Computed values

At the r²SCAN level, rhombohedral Ge3 Nd4 S12 (R3c, #161) shows a mean Bader charge (Nd) of 2.01 e, a mean Bader charge (Ge) of 1.44 e and a mean Bader charge (S) of -1.03 e.
At the r2SCAN+U level, BaNdFe2O5 (P4/mmm) shows a mean Bader charge (Ba) of 1.57 e, a mean Bader charge (Nd) of 2.17 e, a mean Bader charge (Fe) of 1.59 e and a mean Bader charge (O) of -1.38 e.
According to r²SCAN, HfZr2P2 (P4/mbm) has a mean Bader charge (Hf) of 0.88 e, a mean Bader charge (Zr) of 1.34 e and a mean Bader charge (P) of -1.78 e.
According to r²SCAN, tetragonal Ge4 Ir1 Rh3 Y2 (P-4m2, #115) has a mean Bader charge (Y) of 1.78 e, a mean Bader charge (Rh) of -0.67 e, a mean Bader charge (Ir) of -1.05 e and a mean Bader charge (Ge) of -0.12 e.
At the r2SCAN+U level, MgNi2IrO6 (R3) shows a mean Bader charge (Mg) of 1.76 e, a mean Bader charge (Ni) of 1.36 e, a mean Bader charge (Ir) of 2.21 e and a mean Bader charge (O) of -1.12 e.
At the r²SCAN level, rhombohedral Ba1 O8 P2 Si1 (R-3m, #166) shows a mean Bader charge (Ba) of 1.74 e, a mean Bader charge (Si) of 3.41 e, a mean Bader charge (P) of 3.93 e and a mean Bader charge (O) of -1.63 e.
At the r²SCAN level, Rh2Cd5 (Pbam) shows a mean Bader charge (Rh) of -0.58 e and a mean Bader charge (Cd) of 0.23 e.
At the r2SCAN+rVV10 level, triclinic C11H12N2O3S (P-1, #2) shows a mean Bader charge (C) of 0.37 e, a mean Bader charge (H) of 0.18 e, a mean Bader charge (O) of -1.23 e, a mean Bader charge (N) of -1.30 e and a mean Bader charge (S) of -0.04 e.
According to r2SCAN+rVV10, rhombohedral As3 Ba8 Cl4 Rh1 (R-3m, #166) has a mean Bader charge (Ba) of 1.33 e, a mean Bader charge (Rh) of -1.61 e, a mean Bader charge (As) of -1.83 e and a mean Bader charge (Cl) of -0.88 e.
At the r²SCAN level, hexagonal B2 Ir3 Sc1 (P6/mmm, #191) shows a mean Bader charge (Sc) of 1.59 e, a mean Bader charge (Ir) of -0.61 e and a mean Bader charge (B) of 0.12 e.
At the r²SCAN level, orthorhombic In4 Pd1 Pt1 Sr2 (Amm2, #38) shows a mean Bader charge (Sr) of 1.36 e, a mean Bader charge (Pd) of -1.10 e, a mean Bader charge (Pt) of -1.50 e and a mean Bader charge (In) of -0.03 e.
At the r²SCAN level, monoclinic La2 Lu1 O6 Rh1 (P2_1/c, #14) shows a mean Bader charge (La) of 2.13 e, a mean Bader charge (Lu) of 2.13 e, a mean Bader charge (Rh) of 1.35 e and a mean Bader charge (O) of -1.29 e.